We ran r2SCAN meta-GGA on ScTiCu₄Al₂ (P4/mmm) and found that its volume of the conventional unit cell is 111.6 Å³ and its number of atoms in the cell is 8. When InN is calculated with DFT (PBEsol), the volume of the conventional unit cell is 62.00 Å³ and the number of formula units Z is 2. We ran PET-MAD-S 1.6 (machine-learned potential) on Ba₃GeSe₄ (Pm-3m) and found that its volume of the conventional unit cell (Z = 1) is 269.4 Å³. We ran HSE06 hybrid DFT on Ga₂Al₄N₃P₃ (P3m1) and found that its volume of the conventional unit cell is 181.4 Å³ and its number of atoms in the cell is 12.